Calculated properties

[r2SCAN+rVV10] BiIn2Mg [P4/mmm, tetragonal]: ħω_p = 7.57 eV, root-mean-square Fermi velocity = 12.5 ×10⁵ m/s, resistivity–mean free path product (ρλ) = 11.1 ×10⁻¹⁶ Ω m², minimum plasma energy ħω_p = 7.54 eV, ħω_p (max) = 7.64 eV, ρ × λ (best axis) = 10.9 ×10⁻¹⁶ Ω m²
[HSE06] Cr2BaS3 [Cmcm, orthorhombic]: calculated bandgap energy = 0.84 eV
[r2SCAN with HSE06 band edges] BaZn(BO3)F [P-6], O on F's site: zero-phonon line for electron capture in charge state 0 = 3.57 eV, Franck–Condon shift for electron capture at charge 0 = 1.14 eV, average vibrational quantum for electron capture by a centre of charge 0 = 56 meV, lower bound on the Huang–Rhys factor S for electron capture in charge state 0 = 20.4, classical electron capture barrier for charge state 0 = 1.29 eV, emission peak energy for radiative electron capture in charge state 0 = 2.43 eV
[LDA] GaAlZn8 [C2/m, monoclinic], biaxial ε∥ = -0.5%, (001) plane: density of states within about 0.2 eV of the Fermi energy = 0.291 states/eV per atom
[r2SCAN] PaPtNaS3 [Cmcm, orthorhombic]: electric field gradient Vzz at Na = 0.27 ×10²¹ V/m², Na quadrupolar asymmetry parameter ηQ = 0.03, modulus of the sodium nuclear quadrupole coupling e²Qq/h = 0.667 MHz, highest pure quadrupole resonance frequency of sodium = 0.334 MHz
[r2SCAN] Co6Zr5Hf [Immm, orthorhombic]: density of states at the Fermi level with spin-orbit coupling = 0.50 per eV per atom, cohesive energy with SOC = 5.48 eV atom⁻¹
[r2SCAN] Li2CuAs2 [C2/m]: nearest-neighbour Cu–As distance = 2.40 Å, nearest-neighbour Li–As distance = 2.67 Å
[r2SCAN] RuSr2H6 [Fm-3m, cubic]: magnetization M = 0.00 μB per atom
[HSE06] Ga4ZnAs4Te [I-4, tetragonal]: calculated Eg (direct) = 1.36 eV
[revPBE] CoCO3 [R-3c]: lattice parameter a = 4.730 Å, lattice parameter c = 15.318 Å; vs experiment: a = 4.66, c = 15.08 Å (G0_1 type)
[r2SCAN] AlCu2Sc6 [Immm, orthorhombic]: magnetization M = 0.05 μB per atom
[r2SCAN] Ru2P on top of ZnSe(001): interfacial energy = 1.14 J/m²
[r2SCAN] CdHfF6, (001) film, about 8 Å thick, with H for the outermost F: CBM depth below vacuum = 4.11 eV
[r2SCAN] Ti4NbAl3 [P4/mmm]: optical absorption per unit volume of a small spherical particle in water between 400 and 700 nm = 12 μm²/μm³, optical absorption per unit volume of a small spherical particle in water between 700 and 1350 nm = 3.5 μm²/μm³
[r2SCAN+rVV10] NbS2 [R-3m] (remark: has imaginary modes): wavenumber of the most imaginary phonon mode = -92 cm⁻¹, maximum phonon wavenumber = 410 cm⁻¹
[r2SCAN] Co2VPaH6 [R-3m, rhombohedral]: imaginary part of the interband dielectric function at 3 eV = 15, imaginary part of the interband dielectric function at 5 eV = 7.3
[mBEEF] SnPbSe2 [P4/nmm, tetragonal], (100) face, 8.5 Å slab: calculated bandgap energy = 0.94 eV
[r2SCAN+rVV10] amorphous Ga2O3-doped ZnO (22.7 mol% Ga2O3) (remark: a learned potential made the glass): Cahill-Pohl minimum thermal conductivity at room temperature = 0.93 W/mK, Cahill-Pohl lower limit to the thermal conductivity at high T = 1.0 W/mK, longitudinal elastic wave speed = 4.97 km/s, transverse sound velocity = 2.53 km/s
[r2SCAN+U+rVV10] C6H4CuN2O10 [C2/c, monoclinic]: modulus of the nitrogen nuclear quadrupole coupling e²Qq/h = 0.960 MHz, highest pure quadrupole resonance frequency of nitrogen = 0.875 MHz
[r2SCAN] B2 GaCo: area-weighted mean surface energy from the Wulff construction = 1.602 J/m², flatness of the Wulff construction = 1, elongation of the equilibrium crystal shape = 1, ECS sphericity = 0.91, 5 nm particle formation energy = -0.035 eV atom⁻¹
[r2SCAN] NaPdZr2F11 [C2/m]: mean-field transition temperature TMF = 14 K, Curie–Weiss temperature = -14 K, magnon bandwidth = 3.6 meV, maximum spin wave speed c_max = 3.8 km/s
[r2SCAN] chalcopyrite lithium indium diselenide [I-42d, tetragonal], (102) face: γ_surf = 0.49 J/m²
[PET-MAD-S 1.6 (machine-learned potential)] CuPdSc [I4mm, tetragonal]: wavenumber of the lowest-lying optical phonon at the Brillouin zone centre (negative if imaginary) = 136.3 cm⁻¹
[r2SCAN+U] BaLaMn2O6 [P4/mmm]: site-projected magnetic moment of Mn = 3.14 μB